Computed values

Formula	Space group	Method	Result
Ga2Al3As4P	No. 160	DFT-PBEsol	unit-cell volume (hexagonal axes) 668.1 Å³; number of formula units Z 3; volume per atom 22.27 Å³
DyGa6	No. 125	DFT-r2SCAN	conventional cell volume 262.6 Å³; number of atoms in the cell 14; volume per atom 18.76 Å³
TiHf5Zr3	No. 189	DFT-PBEsol	unit cell volume (Z = 1) 189.4 Å³
cadmium metastannate	No. 161	DFT-PBEsol	conventional cell volume (hexagonal axes, 30 atoms) 372.5 Å³; volume per atom 12.42 Å³
τ2-Cr3Al9Si	-	DFT-PBE	cell volume 382.2 Å³; number of atoms in the cell 26
K2CuVSe4	No. 70	r²SCAN+rVV10	unit cell volume 1711 Å³; number of atoms in the cell 64; volume per atom 26.73 Å³
Sm2O2Se	No. 164	DFT-PBE	unit-cell volume (Z = 1) 94.45 Å³
HfTi3Pd4In2Sb2	No. 5	MACE-MPA-0+D3(BJ) (machine-learned potential)	conventional cell volume 469.5 Å³; number of formula units Z 2; volume per atom 19.56 Å³